When C14H12FeN2O6 (C2/c) is calculated with r²SCAN+rVV10, the electric field gradient V_zz at N is -7.51 ×10²¹ V/m², the EFG asymmetry parameter η at the N site is 0.22, the N quadrupolar coupling magnitude is 3.71 MHz, the position of the highest-frequency peak in the nitrogen NQR spectrum is 2.99 MHz, the electric field gradient V_zz at Fe is 16.4 ×10²¹ V/m² and the EFG asymmetry parameter η at the Fe site is 0.14.
We ran r²SCAN on Rh4Zn2GaSi (P4/mmm, #123) and found that its electric field gradient V_zz at Rh is -1.02 ×10²¹ V/m², its EFG asymmetry parameter η at the Rh site is 0.79, its electric field gradient V_zz at Ga is -0.14 ×10²¹ V/m², its EFG asymmetry parameter η at the Ga site is 0.00, its Ga quadrupolar coupling magnitude is 0.583 MHz and its position of the highest-frequency peak in the gallium NQR spectrum is 0.292 MHz.
We ran r²SCAN on YScNi (C2/m, #12) and found that its electric field gradient V_zz at Y is -2.53 ×10²¹ V/m², its EFG asymmetry parameter η at the Y site is 0.75, its electric field gradient V_zz at Sc is 0.89 ×10²¹ V/m², its EFG asymmetry parameter η at the Sc site is 0.01, its Sc quadrupolar coupling magnitude is 4.74 MHz and its position of the highest-frequency peak in the scandium NQR spectrum is 1.02 MHz.
We ran r²SCAN on Li2Si3O7 (Pbcm, #57) and found that its electric field gradient V_zz at Li is 0.09 ×10²¹ V/m², its EFG asymmetry parameter η at the Li site is 0.72, its Li quadrupolar coupling magnitude is 0.087 MHz and its position of the highest-frequency peak in the lithium NQR spectrum is 0.047 MHz.
When Sr3Sc2HfAs6 (C2/m) is calculated with r²SCAN+rVV10, the electric field gradient V_zz at Sc is -0.12 ×10²¹ V/m², the EFG asymmetry parameter η at the Sc site is 0.03, the Sc quadrupolar coupling magnitude is 0.650 MHz and the position of the highest-frequency peak in the scandium NQR spectrum is 0.139 MHz.
We ran r²SCAN+rVV10 on BiBr2F (Immm, #71) and found that its electric field gradient V_zz at Bi is 35.7 ×10²¹ V/m², its EFG asymmetry parameter η at the Bi site is 0.17, its Bi quadrupolar coupling magnitude is 364 MHz, its position of the highest-frequency peak in the bismuth NQR spectrum is 60.5 MHz, its electric field gradient V_zz at Br is -22.2 ×10²¹ V/m² and its EFG asymmetry parameter η at the Br site is 0.13.
When Y2Zr3Rh2 (C2/m, #12) is calculated with r²SCAN, the electric field gradient V_zz at Y is 6.51 ×10²¹ V/m², the EFG asymmetry parameter η at the Y site is 0.37, the electric field gradient V_zz at Rh is -12.2 ×10²¹ V/m² and the EFG asymmetry parameter η at the Rh site is 0.27.
When Cs2Ag2PbBr6 (C2/m, #12) is calculated with r²SCAN+rVV10, the electric field gradient V_zz at Pb is 12.5 ×10²¹ V/m² and the EFG asymmetry parameter η at the Pb site is 0.40.
We ran r²SCAN+rVV10 on Rb3Ba2USe6 (C2/m, #12) and found that its electric field gradient V_zz at Ba is 6.22 ×10²¹ V/m², its EFG asymmetry parameter η at the Ba site is 0.07, its Ba quadrupolar coupling magnitude is 35.5 MHz and its position of the highest-frequency peak in the barium NQR spectrum is 17.8 MHz.
When RhPt3Al4 (R3) is calculated with r²SCAN, the electric field gradient V_zz at Rh is 3.13 ×10²¹ V/m² and the EFG asymmetry parameter η at the Rh site is 0.00.
When Hf4Ga3 (P6/mmm) is calculated with r²SCAN, the electric field gradient V_zz at Ga is 6.13 ×10²¹ V/m², the EFG asymmetry parameter η at the Ga site is 0.92, the Ga quadrupolar coupling magnitude is 25.4 MHz and the position of the highest-frequency peak in the gallium NQR spectrum is 14.4 MHz.
We ran r²SCAN on Ca2AgIn (Pmma, #51) and found that its electric field gradient V_zz at Ag is -1.33 ×10²¹ V/m², its EFG asymmetry parameter η at the Ag site is 0.74, its electric field gradient V_zz at In is -1.43 ×10²¹ V/m², its EFG asymmetry parameter η at the In site is 0.43, its In quadrupolar coupling magnitude is 26.8 MHz and its position of the highest-frequency peak in the indium NQR spectrum is 4.39 MHz.
When K2PdCl4F2 (I4/mmm, #139) is calculated with r²SCAN, the electric field gradient V_zz at K is -0.45 ×10²¹ V/m², the EFG asymmetry parameter η at the K site is 0.00, the K quadrupolar coupling magnitude is 0.656 MHz, the position of the highest-frequency peak in the potassium NQR spectrum is 0.328 MHz, the electric field gradient V_zz at Cl is 25.5 ×10²¹ V/m² and the EFG asymmetry parameter η at the Cl site is 0.03.
When C6H4CdNO5P (P2_1/c, #14) is calculated with r²SCAN+rVV10, the electric field gradient V_zz at N is -7.75 ×10²¹ V/m², the EFG asymmetry parameter η at the N site is 0.25, the N quadrupolar coupling magnitude is 3.83 MHz, the position of the highest-frequency peak in the nitrogen NQR spectrum is 3.12 MHz, the electric field gradient V_zz at Cd is -5.91 ×10²¹ V/m² and the EFG asymmetry parameter η at the Cd site is 0.44.
When Ti4VRu5 (P4/mmm) is calculated with r²SCAN, the electric field gradient V_zz at V is -1.76 ×10²¹ V/m², the EFG asymmetry parameter η at the V site is 0.37, the V quadrupolar coupling magnitude is 2.21 MHz and the position of the highest-frequency peak in the vanadium NQR spectrum is 0.468 MHz.
When C10H14N3O8P (P-1, #2) is calculated with r²SCAN+rVV10, the electric field gradient V_zz at P is 0.30 ×10²¹ V/m² and the EFG asymmetry parameter η at the P site is 0.64.
We ran r²SCAN on Mg2ScNbO6 (R3, #146) and found that its electric field gradient V_zz at Sc is 2.18 ×10²¹ V/m², its EFG asymmetry parameter η at the Sc site is 0.00, its Sc quadrupolar coupling magnitude is 11.6 MHz, its position of the highest-frequency peak in the scandium NQR spectrum is 2.49 MHz, its electric field gradient V_zz at Nb is 4.01 ×10²¹ V/m² and its EFG asymmetry parameter η at the Nb site is 0.00.
We ran r²SCAN on Na4BiInO6 (C2, #5) and found that its electric field gradient V_zz at Bi is 5.12 ×10²¹ V/m², its EFG asymmetry parameter η at the Bi site is 0.85, its Bi quadrupolar coupling magnitude is 52.2 MHz, its position of the highest-frequency peak in the bismuth NQR spectrum is 8.17 MHz, its electric field gradient V_zz at In is 4.09 ×10²¹ V/m² and its EFG asymmetry parameter η at the In site is 0.01.
We ran r²SCAN on Mn2NiPt8 (C2/m, #12) and found that its electric field gradient V_zz at Mn is -1.75 ×10²¹ V/m², its Mn quadrupolar coupling magnitude is 14.0 MHz, its position of the highest-frequency peak in the manganese NQR spectrum is 4.18 MHz, its electric field gradient V_zz at Ni is -3.66 ×10²¹ V/m² and its EFG asymmetry parameter η at the Ni site is 0.56.
When LaInGeSe4 (P21) is calculated with r²SCAN+rVV10, the electric field gradient V_zz at La is -7.18 ×10²¹ V/m², the EFG asymmetry parameter η at the La site is 0.50, the La quadrupolar coupling magnitude is 35.7 MHz, the position of the highest-frequency peak in the lanthanum NQR spectrum is 7.46 MHz, the electric field gradient V_zz at In is -4.07 ×10²¹ V/m² and the EFG asymmetry parameter η at the In site is 0.51.
We ran r²SCAN on Ti2NbNi (P4/mmm) and found that its electric field gradient V_zz at Ti is 2.16 ×10²¹ V/m², its EFG asymmetry parameter η at the Ti site is 0.00, its Ti quadrupolar coupling magnitude is 12.9 MHz, its position of the highest-frequency peak in the titanium NQR spectrum is 2.76 MHz, its electric field gradient V_zz at Nb is 3.82 ×10²¹ V/m² and its EFG asymmetry parameter η at the Nb site is 0.00.
We ran r²SCAN on GaV3O9 (C2/c, #15) and found that its electric field gradient V_zz at Ga is 1.74 ×10²¹ V/m², its EFG asymmetry parameter η at the Ga site is 0.96, its Ga quadrupolar coupling magnitude is 7.18 MHz and its position of the highest-frequency peak in the gallium NQR spectrum is 4.10 MHz.
We ran r²SCAN on La2Ni4IrGe3 (P-4m2, #115) and found that its electric field gradient V_zz at La is -0.84 ×10²¹ V/m², its La quadrupolar coupling magnitude is 4.19 MHz and its position of the highest-frequency peak in the lanthanum NQR spectrum is 0.879 MHz.
When RbCrP2O7 (P2_1/c, #14) is calculated with r²SCAN+U, the electric field gradient V_zz at Rb is -4.20 ×10²¹ V/m², the EFG asymmetry parameter η at the Rb site is 0.59, the Rb quadrupolar coupling magnitude is 13.6 MHz, the position of the highest-frequency peak in the rubidium NQR spectrum is 7.16 MHz, the electric field gradient V_zz at Cr is -0.40 ×10²¹ V/m² and the EFG asymmetry parameter η at the Cr site is 0.56.